Computed values

Nb5As3 (space group Pnma); DFT (r2SCAN); unscreened Drude ħω_p 1.92 eV; lowest principal unscreened plasma frequency 1.67 eV; lowest-energy plasmon 20.92 eV; solar absorptance αs (opaque) 41 %; T_lum (film thickness 10 nm) 22 %; width of the hyperbolic frequency range 0.00 eV
Rh2Ir2Cu intermetallic (space group P-3m1, trigonal); DFT (r2SCAN); unscreened Drude ħω_p 6.94 eV; lowest principal unscreened plasma frequency 5.15 eV; plasmonic figure of merit −ε′/ε″ at 633 nm 0.75; solar absorptance αs (opaque) 23 %; T_lum (film thickness 10 nm) 14 %; width of the hyperbolic frequency range 0.00 eV